First-principles data

[LDA] CoBe6 (space group R-3): density = 3.42 g/cm³, energy above competing phases = 82 meV/atom, states at Fermi level = 0.35 per eV per atom
[r2SCAN] CdZn6S7 (space group C2), antimony substitutional on zinc (site 3 of 3), sublattice concentration 1/12 (remark: doubtful: the k-mesh, or the interpolation on it, may be too coarse): mean distance from the doped site to its 4 nearest neighbours = 2.746 Å
[r2SCAN] Gd3BiO7 (space group P-1), calculated at 600 K: lattice thermal conductivity = 1.8 W/(m K), isotopically pure lattice thermal conductivity = 1.8 W/(m K), lattice thermal conductivity in 100 nm grains = 1.5 W/(m K), lattice thermal diffusivity = 0.67 mm²/s, isochoric heat capacity = 2.73 MJ/(m³ K), heat capacity weighted anharmonic linewidth percent of frequency = 6.8
[PET-OMat (a learned potential that was trained on PBE), at its own relaxed structure and not DFT's] WAl4 (space group Cm): formation energy = -0.14 eV per atom